MgPtIn4 (Cmcm) | r2SCAN meta-GGA | (ρλ)_max (worst transport axis): 26.6 ×10⁻¹⁶ Ω m²
As₇Ca₂Pd₁₂ (P3̄) | r2SCAN meta-GGA | (ρλ)_max (worst transport axis): 25.7 ×10⁻¹⁶ Ω m²
Ac₂Cs₅F₁₂ (C2/m) | r2SCAN meta-GGA | (ρλ)_max (worst transport axis): 348 ×10⁻¹⁶ Ω m² | transport spin polarization: -100 %
Mg4Cu3 (I4/mmm) | r2SCAN meta-GGA | (ρλ)_max (worst transport axis): 11.9 ×10⁻¹⁶ Ω m²
GaIr₅Sc₆ (Immm) | r2SCAN meta-GGA | (ρλ)_max (worst transport axis): 39.8 ×10⁻¹⁶ Ω m²
Ta6Mo5Ga (Immm) | r2SCAN meta-GGA | (ρλ)_max (worst transport axis): 15.1 ×10⁻¹⁶ Ω m²
IrLa₇Rh₄ (Cm) | r2SCAN meta-GGA | (ρλ)_max (worst transport axis): 31.2 ×10⁻¹⁶ Ω m²
Pd₄RhY₅ (P4/mmm) | r2SCAN meta-GGA | (ρλ)_max (worst transport axis): 16.3 ×10⁻¹⁶ Ω m²
PPd₃Sn₂ (Cmc2₁) | r2SCAN meta-GGA | (ρλ)_max (worst transport axis): 22.8 ×10⁻¹⁶ Ω m²
As₂P₂Ti₃Zr (P3m1) | r2SCAN meta-GGA | (ρλ)_max (worst transport axis): 41.9 ×10⁻¹⁶ Ω m²
Sb₂Y₆Zn (P6̄2m) | r²SCAN+rVV10 | (ρλ)_max (worst transport axis): 105 ×10⁻¹⁶ Ω m² | transport spin polarization: 79 %
AlFeMnRh (P4̄m2) | r2SCAN meta-GGA | (ρλ)_max (worst transport axis): 37.2 ×10⁻¹⁶ Ω m² | transport spin polarization: 34 %
Mo₅TaV₆ (Cmmm) | r2SCAN meta-GGA | (ρλ)_max (worst transport axis): 8.43 ×10⁻¹⁶ Ω m²
Au₃Ni₂Zn₄ (C2/m) | r2SCAN meta-GGA | (ρλ)_max (worst transport axis): 12.7 ×10⁻¹⁶ Ω m²
Ca2LaNi (Cmcm) | r2SCAN meta-GGA | (ρλ)_max (worst transport axis): 32.8 ×10⁻¹⁶ Ω m² | transport spin polarization: -13 %
Ti4GeC2As (P-6m2) | r2SCAN meta-GGA | (ρλ)_max (worst transport axis): 38.9 ×10⁻¹⁶ Ω m²
AgGe₂MgSr (I4̄m2) | r2SCAN meta-GGA | (ρλ)_max (worst transport axis): 25.1 ×10⁻¹⁶ Ω m²
YMg9Ag3 (C2/m) | r2SCAN meta-GGA | (ρλ)_max (worst transport axis): 14.3 ×10⁻¹⁶ Ω m²
ScAu2In (P4/mmm) | r2SCAN meta-GGA | (ρλ)_max (worst transport axis): 14.7 ×10⁻¹⁶ Ω m²
ScPd3Cu2 (Cmmm) | r2SCAN meta-GGA | (ρλ)_max (worst transport axis): 30.5 ×10⁻¹⁶ Ω m²
As₂Ca₅ (P1̄) | r²SCAN+rVV10 | (ρλ)_max (worst transport axis): 539 ×10⁻¹⁶ Ω m²
NbPtRu (Cmcm) | r2SCAN meta-GGA | (ρλ)_max (worst transport axis): 14.2 ×10⁻¹⁶ Ω m²
Au₃BiMg₄ (R3̄m) | r2SCAN meta-GGA | (ρλ)_max (worst transport axis): 14.4 ×10⁻¹⁶ Ω m²
Ag₂PdSr₃ (Pnma) | r2SCAN meta-GGA | (ρλ)_max (worst transport axis): 43.5 ×10⁻¹⁶ Ω m²
AgBi₂O₆Pd (R3) | r2SCAN meta-GGA | (ρλ)_max (worst transport axis): 171 ×10⁻¹⁶ Ω m² | transport spin polarization: -20 %
AsCoTa₂ (P2₁/m) | r2SCAN meta-GGA | (ρλ)_max (worst transport axis): 28.5 ×10⁻¹⁶ Ω m² | transport spin polarization: 22 %
CaPd₈Sr₃ (R3m) | r2SCAN meta-GGA | (ρλ)_max (worst transport axis): 30.4 ×10⁻¹⁶ Ω m²
Co₆HfZr₅ (Immm) | r2SCAN meta-GGA | (ρλ)_max (worst transport axis): 13.5 ×10⁻¹⁶ Ω m² | transport spin polarization: 39 %
Ge₃SiZr₄ (Pm) | r2SCAN meta-GGA | (ρλ)_max (worst transport axis): 45.4 ×10⁻¹⁶ Ω m²
In₄IrLa₂Ru (Amm2) | r2SCAN meta-GGA | (ρλ)_max (worst transport axis): 28.7 ×10⁻¹⁶ Ω m²
GdNiP (P6₃/mmc) | r2SCAN meta-GGA | (ρλ)_max (worst transport axis): 40.7 ×10⁻¹⁶ Ω m² | transport spin polarization: 20 %
Ge₂HfPt₇ (I4/mmm) | r2SCAN meta-GGA | (ρλ)_max (worst transport axis): 22.3 ×10⁻¹⁶ Ω m²